[r2SCAN+rVV10, from the Fermi surface] hexagonal Li5RhIr4 [P-6m2, hexagonal]: mean plasma frequency = 7.17 eV
[r2SCAN, from the Fermi surface] cubic Lu3ZrN4 [Pm-3m, cubic]: mean plasma frequency = 4.83 eV
[r2SCAN+rVV10, from the Fermi surface] orthorhombic LaYTe4S2 [Amm2, orthorhombic]: mean plasma frequency = 6.62 eV